First-principles data

Formula	Space group	Case	Functional	Remark	Result	measured
rhombohedral Cs3Tb2Br9	R-3c	-	r2SCAN+rVV10	-	C_v(50 K) 224 J/(mol K); C_v(100 K) 300 J/(mol K); C_v(200 K) 335 J/(mol K); C_v(298 K) 343 J/(mol K); C_v(600 K) 347 J/(mol K); C_v(1000 K) 349 J/(mol K)	-
tetragonal NpSi2	I41/amd	-	DFT-r2SCAN	-	distance to the convex hull 0.0 meV/atom; E_coh 5.11 eV/atom; D(E_F) 0.69 per eV per atom; bare electronic specific heat coefficient γ 4.89 mJ/(mol K²); mass per unit volume 8.55 g/cm^3; ΔE_f with SOC -0.518 eV/atom	density = 9.027 g/cm³ (X-ray)
MgPdAuZn	F-43m	-	DFT-r2SCAN	-	distance to the convex hull 60 meV/atom; E_coh 3.22 eV/atom; D(E_F) 0.30 per eV per atom; bare electronic specific heat coefficient γ 2.88 mJ/(mol K²); mass per unit volume 10.52 g/cm^3; ΔE_f with SOC -0.548 eV/atom	-
orthorhombic Sr4Au3Sn	Pmm2	-	DFT-r2SCAN	-	distance to the convex hull 52 meV/atom; E_coh 3.35 eV/atom; D(E_F) 0.65 per eV per atom; bare electronic specific heat coefficient γ 12.32 mJ/(mol K²); mass per unit volume 7.14 g/cm^3; ΔE_f with SOC -0.763 eV/atom	-
tetragonal FeAl2O4	I41/amd	-	r2SCAN+U	-	vib. entropy (50 K) 2.8 J/(mol K); vib. entropy (100 K) 15.4 J/(mol K); vib. entropy (200 K) 53.9 J/(mol K); vib. entropy (298 K) 95.2 J/(mol K); vib. entropy (600 K) 193.9 J/(mol K); vib. entropy (1000 K) 277.9 J/(mol K)	FeAl2O4 (hercynite, Fd-3m): standard entropy = 113.9 J/(mol K) (298 K)
CaCoSb2	P4/nmm	at 2 GPa	PBEsol+DMFT	-	electronic heat capacity coefficient 13.228 mJ/(mol K²)	-
tetragonal RaFe2P2	I4/mmm	-	DFT-r2SCAN	-	distance to the convex hull 0.0 meV/atom; E_coh 4.25 eV/atom; D(E_F) 0.10 per eV per atom; bare electronic specific heat coefficient γ 1.20 mJ/(mol K²); mass per unit volume 6.56 g/cm^3; ΔE_f with SOC -0.739 eV/atom	-
monoclinic Sc5NbGa6	C2/m	-	DFT-r2SCAN	-	distance to the convex hull 84 meV/atom; E_coh 4.20 eV/atom; D(E_F) 0.56 per eV per atom; bare electronic specific heat coefficient γ 15.8 mJ/(mol K²); mass per unit volume 5.63 g/cm^3	-
Ba2Ca2Cu3HgO8	P4/mmm	-	DFT-r2SCAN	-	C_v(50 K) 75 J/(mol K); C_v(100 K) 178 J/(mol K); C_v(200 K) 293 J/(mol K); C_v(298 K) 339 J/(mol K); C_v(600 K) 382 J/(mol K); C_v(1000 K) 392 J/(mol K)	-
tetragonal SrAgIn3	I4mm	-	DFT-r2SCAN	-	distance to the convex hull 0.0 meV/atom; E_coh 2.79 eV/atom; D(E_F) 0.38 per eV per atom; bare electronic specific heat coefficient γ 4.45 mJ/(mol K²); mass per unit volume 6.71 g/cm^3	-
trigonal Ba3PdTe2O9	P-3m1	-	DFT-r2SCAN	-	distance to the convex hull 94 meV/atom; E_coh 4.61 eV/atom; D(E_F) 0.03 per eV per atom; bare electronic specific heat coefficient γ 1.1 mJ/(mol K²); mass per unit volume 6.86 g/cm^3; ΔE_f with SOC -1.910 eV/atom	-
PdAgCuSe4	Imma	-	PBEsol+DMFT	-	electronic heat capacity coefficient 9.828 mJ/(mol K²)	-
tetragonal Ta2Nb5	I4/mmm	-	PBEsol+DMFT	-	electronic heat capacity coefficient 26.488 mJ/(mol K²)	-
orthorhombic La5Pt6In11	Cmmm	-	DFT-r2SCAN	-	distance to the convex hull 9 meV/atom; E_coh 4.53 eV/atom; D(E_F) 0.25 per eV per atom; bare electronic specific heat coefficient γ 12.8 mJ/(mol K²); mass per unit volume 10.03 g/cm^3; ΔE_f with SOC -0.874 eV/atom	-
tetragonal Sr2Pt4Ge3Bi	P-4m2	-	DFT-r2SCAN	-	distance to the convex hull 57 meV/atom; E_coh 4.77 eV/atom; D(E_F) 0.45 per eV per atom; bare electronic specific heat coefficient γ 10.5 mJ/(mol K²); mass per unit volume 10.86 g/cm^3; ΔE_f with SOC -0.709 eV/atom	-
amorphous silicon aluminum boron oxide (Al/(Si+Al+B) = 0.11, B/(Si+Al+B) = 0.1)	-	-	r2SCAN+rVV10	a learned potential made the glass; the cells have voids	phonon entropy at 300 K 1.70 k_B per atom; ZPE 106 meV/atom	-